Simulation summary

Task: estimate the r²SCAN+rVV10 result for monoclinic C₁₄H₁₀CuO₄ (space group P2₁/c, No. 14).
Answer: energy above hull 277 meV/atom, cohesive energy 5.25 eV/atom and density 1.81 g/cm³

Q: What does r²SCAN+U give for monoclinic neptunium(IV) selenite (space group P2₁/c, No. 14)?
A: The energy above hull is 0.0 meV/atom and the density is 6.12 g/cm³.